Simulation summary

SrZnGa2S5 [P1] by r²SCAN -> volume of the conventional unit cell 834.1 Å³, number of atoms in the cell 36